{"formula": "NaSbSe2", "sg": "R-3m, #166", "case": "ε_biax = +0.75% in the (11-20) plane", "xc": "r2SCAN meta-GGA", "energy relative to the unstrained cell [meV/atom]": 0.725, "mean in-plane stress, positive in tension [GPa]": 0.591}
{"formula": "GeSi3", "sg": "P2/m, #10", "case": "-1.5% biaxial (010) strain at constant perpendicular cell length", "xc": "Tersoff (force field)", "energy relative to the unstrained cell [meV/atom]": 6.659, "mean in-plane stress, positive in tension [GPa]": -3.557}
{"formula": "O1-NiO2", "case": "uniaxial [0001] strain of -1.5%", "xc": "r2SCAN+D3(BJ)", "energy relative to the unstrained cell [meV/atom]": 0.281, "uniaxial stress, positive in tension [GPa]": -0.636}
{"formula": "TiSnPtS6", "sg": "R3", "case": "-2.4% biaxial strain in the (0001) plane", "xc": "SevenNet-0+D3(BJ) (machine-learned potential)", "remark": "doubtful: it relaxed to a cell whose proportions differ from the given one's by over 8%", "energy relative to the unstrained cell [meV/atom]": 8.286, "mean in-plane stress, positive in tension [GPa]": -2.943}
{"formula": "Co5Al", "sg": "P-62m, #189", "case": "ε_biax = +1% in the (0001) plane", "xc": "EAM (force field)", "energy relative to the unstrained cell [meV/atom]": 2.419, "mean in-plane stress, positive in tension [GPa]": 3.473}
{"formula": "HgZn4Se2Te3", "sg": "R3m", "case": "-1.2% uniaxial strain along [11-20]", "xc": "r2SCAN meta-GGA", "energy relative to the unstrained cell [meV/atom]": 0.764, "uniaxial stress, positive in tension [GPa]": -0.748}
{"formula": "In7PAs4Sb2", "sg": "R3m, #160", "case": "ε_biax = +1.5% in the (10-10) plane", "xc": "DFT (PBEsol)", "energy relative to the unstrained cell [meV/atom]": 3.589, "mean in-plane stress, positive in tension [GPa]": 1.337}
{"formula": "ZnSiO3", "sg": "R32", "case": "-1.5% biaxial strain in the (0001) plane, other dimensions held", "xc": "SevenNet-l3i5 (machine-learned potential)", "energy relative to the unstrained cell [meV/atom]": 6.568, "mean in-plane stress, positive in tension [GPa]": -7.777}
{"formula": "Pt3Au2", "sg": "P-3m1, #164", "case": "ε_biax = +1% in the (11-20) plane", "xc": "EAM (force field)", "energy relative to the unstrained cell [meV/atom]": 2.505, "mean in-plane stress, positive in tension [GPa]": 2.375}
{"formula": "CdB2PbO6", "sg": "R-3", "case": "+2.4% biaxial strain in the (10-10) plane", "xc": "r2SCAN meta-GGA", "energy relative to the unstrained cell [meV/atom]": 7.812, "mean in-plane stress, positive in tension [GPa]": 4.502}
{"formula": "Rb2Cu2HfS4", "sg": "C222, #21", "case": "uniaxial [001] strain of -1.5%", "xc": "PET-MAD-S 1.6 (machine-learned potential)", "energy relative to the unstrained cell [meV/atom]": 1.189, "uniaxial stress, positive in tension [GPa]": -1.047}
{"formula": "AlP", "sg": "P4_2/mnm, #136", "case": "+1.5% biaxial (100) strain at constant perpendicular cell length", "xc": "SevenNet-0 (machine-learned potential)", "energy relative to the unstrained cell [meV/atom]": 5.449, "mean in-plane stress, positive in tension [GPa]": 2.599}
{"formula": "K2HgSiSe4", "sg": "I-42m, #121", "case": "uniaxial [001] strain of +2.4%", "xc": "vdW-DF2", "energy relative to the unstrained cell [meV/atom]": 2.977, "uniaxial stress, positive in tension [GPa]": 1.326}
{"formula": "NiAs-type MgSe", "sg": "P63/mmc", "case": "+0.75% biaxial strain in the (0001) plane", "xc": "r2SCAN meta-GGA", "energy relative to the unstrained cell [meV/atom]": 1.093, "mean in-plane stress, positive in tension [GPa]": 1.166}
{"formula": "Fe7Al", "sg": "I4/mmm, #139", "case": "ε_biax = +3.6% in the (001) plane", "xc": "DFT-LDA", "energy relative to the unstrained cell [meV/atom]": 20.59, "mean in-plane stress, positive in tension [GPa]": 8.260}
{"formula": "zinc-blende CdSe", "sg": "F-43m, #216", "case": "uniaxial [111] strain of +3%", "xc": "SevenNet-0 (machine-learned potential)", "energy relative to the unstrained cell [meV/atom]": 3.996, "uniaxial stress, positive in tension [GPa]": 1.455}
{"formula": "Cu2MoSe4", "sg": "I-42m, #121", "case": "under +3.6% shear between [100] and [001]", "xc": "DFT-LDA", "energy relative to the unstrained cell [meV/atom]": 1.034, "shear stress [GPa]": 0.431}
{"formula": "Al4P3As", "sg": "P-4m2, #115", "case": "ε_biax = +2% in the (001) plane", "xc": "GFN1-xTB (tight binding)", "energy relative to the unstrained cell [meV/atom]": 4.941, "mean in-plane stress, positive in tension [GPa]": 1.780}
{"formula": "KLa2NbO6", "sg": "C2/m, #12", "case": "ε_biax = -2% in the (001) plane", "xc": "r2SCAN meta-GGA", "energy relative to the unstrained cell [meV/atom]": 8.334, "mean in-plane stress, positive in tension [GPa]": -4.344}
{"formula": "orthorhombic OsB2", "case": "ε_biax = -1% in the (001) plane", "xc": "PET-OMat-S (machine-learned potential)", "energy relative to the unstrained cell [meV/atom]": 3.682, "mean in-plane stress, positive in tension [GPa]": -6.496}
{"formula": "Be2BO3H", "sg": "R-3c, #167", "case": "ε_biax = -1.5% in the (0001) plane", "xc": "PET-OMat-S+D3(BJ) (machine-learned potential)", "energy relative to the unstrained cell [meV/atom]": 6.007, "mean in-plane stress, positive in tension [GPa]": -6.788}
{"formula": "InAlPAs", "sg": "Pmm2, #25", "case": "uniaxial [001] strain of +0.75%", "xc": "GFN1-xTB (tight binding)", "energy relative to the unstrained cell [meV/atom]": 0.153, "uniaxial stress, positive in tension [GPa]": 0.275}
{"formula": "α-As", "case": "ε_biax = +1.2% in the (0001) plane", "xc": "PET-OMat-S+D3(BJ) (machine-learned potential)", "energy relative to the unstrained cell [meV/atom]": 2.490, "mean in-plane stress, positive in tension [GPa]": 1.562}
{"formula": "BaSr2Ti3O9", "sg": "P4/mmm", "case": "+1% biaxial strain in the (100) plane", "xc": "LDA+U", "energy relative to the unstrained cell [meV/atom]": 3.007, "mean in-plane stress, positive in tension [GPa]": 3.949}
{"formula": "Sc2O2Se", "sg": "P-3m1", "case": "-2% uniaxial strain along [0001]", "xc": "DFT (PBEsol)", "energy relative to the unstrained cell [meV/atom]": 3.515, "uniaxial stress, positive in tension [GPa]": -3.870}
{"formula": "Pt7Cu", "sg": "Fm-3m", "case": "+3% biaxial strain in the (001) plane, other dimensions held", "xc": "GFN1-xTB (tight binding)", "energy relative to the unstrained cell [meV/atom]": 34.53, "mean in-plane stress, positive in tension [GPa]": 9.249}
{"formula": "Ti2Sn", "sg": "P6_3/mmc, #194", "case": "under +3.6% shear between [1-100] and [0001]", "xc": "r2SCAN meta-GGA", "energy relative to the unstrained cell [meV/atom]": 4.210, "shear stress [GPa]": 2.045}
{"formula": "SnZnS2", "sg": "R3m, #160", "case": "ε_biax = +1.5% in the (0001) plane", "xc": "DFT-LDA", "energy relative to the unstrained cell [meV/atom]": 3.447, "mean in-plane stress, positive in tension [GPa]": 1.737}
{"formula": "CrNb2CN2", "sg": "Immm, #71", "case": "ε_biax = +1.5% in the (010) plane", "xc": "r2SCAN meta-GGA", "remark": "doubtful", "energy relative to the unstrained cell [meV/atom]": 7.964}
{"formula": "BeTe", "sg": "P4_2/mnm, #136", "case": "uniaxial [110] strain of -2%", "xc": "GFN1-xTB (tight binding)", "energy relative to the unstrained cell [meV/atom]": 3.135, "uniaxial stress, positive in tension [GPa]": -2.195}
{"formula": "Cu2HgGeS2Te2", "sg": "Fmm2, #42", "case": "ε_biax = -0.8% in the (010) plane", "xc": "HSE06 hybrid DFT", "energy relative to the unstrained cell [meV/atom]": 1.038, "mean in-plane stress, positive in tension [GPa]": -0.850}
{"formula": "chalcostibite CuSbS2", "case": "uniaxial [001] strain of -0.5%", "xc": "PET-OMat-S (machine-learned potential)", "energy relative to the unstrained cell [meV/atom]": 0.092, "uniaxial stress, positive in tension [GPa]": -0.274}